Calculations on Bi3O2Se3 (I4/mmm) with r²SCAN+rVV10 (remark: has imaginary modes) yield a wavenumber of the most imaginary phonon mode of -10 cm-1 and a phonon cutoff frequency of 481 cm-1.